According to r2SCAN+rVV10, CuInGeSe4 in I-4, tetragonal (calculated at 600 K) has a phonon frequency below which 50% of the heat is carried for a grain size of 100 nm of 37 1/cm and a phonon frequency below which 90% of the heat is carried for a grain size of 100 nm of 65 1/cm.
According to HSE06, LaFe2Ga in P63/mmc, hexagonal has a magnetic moment of 1.15 μB per atom.
According to r2SCAN, Ca3Au2 in R-3, rhombohedral has a real part of the dielectric function at 633 nm of -11 and a dielectric loss factor ε″ at 633 nm wavelength of 9.7.
According to r2SCAN, Rb4Au2O in I4/mmm, tetragonal has an in-plane (ab) hole effective mass of 1.0 m₀.